r2SCAN, against HSE06's band edges gives H_i in Cu3PS4 in I-42m, no. 121 a donor ionization energy of 1.04 eV, an acceptor CTL w.r.t. VBM of 1.08 eV, a deepest defect level measured from the nearest band edge of 1.04 eV and a formation energy of H_i⁺ at the VBM of 0.90 eV.

r2SCAN, against HSE06's band edges gives Pd on Si's site in Mg2Si2As3P in C2 a donor ionization energy of 1.39 eV, an acceptor CTL w.r.t. VBM of 1.02 eV, a deepest defect level measured from the nearest band edge of 0.82 eV, a defect luminescence band maximum of 0.87 eV and a classical energy barrier to non-radiative capture at the defect of 1.28 eV.

r2SCAN+rVV10, against HSE06's band edges gives H_i in terbium bismuth selenide (TbBi3Se6) in P21/m, no. 11 (remark: 4f levels left out) a donor ionization energy of 0.53 eV, an acceptor CTL w.r.t. VBM of 0.87 eV and a deepest defect level measured from the nearest band edge of 0.53 eV.

a hydrogen-like model (on r2SCAN's band mass) gives interstitial Zn in BaSr3Ti4O12 in I4mm (remark: a hydrogen-like estimate) a donor ionization energy of 0.00 eV and a deepest defect level measured from the nearest band edge of 0.00 eV.

r2SCAN, against HSE06's band edges predicts that S_i in Al2Si2O7 in C2/c, no. 15 has a donor ionization energy of 4.55 eV, an acceptor CTL w.r.t. VBM of 4.38 eV and a deepest defect level measured from the nearest band edge of 2.81 eV.